| formula | symmetry | theory | remark | result |
|---|---|---|---|---|
| InSnTe | R-3m | r2SCAN + SOC | The undoped crystal's own electrons and holes change the coefficient by 10 μV/K or more up to 10¹⁸ per cm³ at 300 K, up to 10¹⁹ at 600 K and up to 10¹⁹ at 900 K, and the second set's often at heavier doping and lower temperature too. Those values, of which some even have their sign reversed, hang on the gap, and on giving electrons and holes the same relaxation time. r2SCAN usually makes a gap too narrow. HSE06 gives these bands a gap of 0.20 eV | undoped a-axis Seebeck coefficient at 300 K -62 μV K⁻¹; undoped a-axis Seebeck coefficient at 600 K -39 μV K⁻¹; undoped a-axis Seebeck coefficient at 900 K -68 μV K⁻¹; intrinsic Seebeck coefficient along the c axis at 300 K -36 μV K⁻¹; intrinsic Seebeck coefficient along the c axis at 600 K -55 μV K⁻¹; intrinsic Seebeck coefficient along the c axis at 900 K -76 μV K⁻¹ |
| hexagonal GaTe | - | r2SCAN+rVV10 | - | NN Ga–Ga separation 2.43 angstrom; Ga–Te nearest-neighbor distance 2.66 angstrom |